DFT results

MgHgSi₂As₄ in C2
functional: PET-OMAD-S (machine-learned potential)
volume of the conventional unit cell: 377.0 Å³
number of formula units Z: 2

MgCu2-type BaPt₂
functional: GGA-PBE
volume of the conventional unit cell: 525.1 Å³
number of formula units Z: 8

La₄RhPSe₂ in P2/m
functional: r2SCAN+rVV10
volume of the conventional unit cell: 222.3 Å³
number of atoms in the cell: 8

BaZnAl₃ in I4mm
functional: r2SCAN+SOC
volume of the conventional unit cell (10 atoms): 227.0 Å³

NaBaAg2Te4 in I4mm
functional: r2SCAN+rVV10
volume of the conventional unit cell: 464.5 Å³
number of atoms in the cell: 16

LiInMo₃O₈ in P3m1
functional: r2SCAN+U
volume of the conventional unit cell (13 atoms): 143.4 Å³

GaAlO3 in R3m
functional: GGA-PBE
volume of the conventional unit cell (hexagonal axes, 15 atoms): 168.8 Å³

LiScS2 in P-3m1
functional: r²SCAN
volume of the conventional unit cell: 72.28 Å³
number of formula units Z: 1

FeTaO₄ in P2₁/c
functional: PET-OMat-S (machine-learned potential)
volume of the conventional unit cell (12 atoms): 138.2 Å³

KSrPdAg in Amm2
functional: OFR2
volume of the conventional unit cell (Z = 2): 234.9 Å³

β-MnNi
functional: r²SCAN
volume of the conventional unit cell (Z = 1): 24.90 Å³

FeSi₂C₆P₆ in P3̄1m
functional: LDA
volume of the conventional unit cell (Z = 1): 250.4 Å³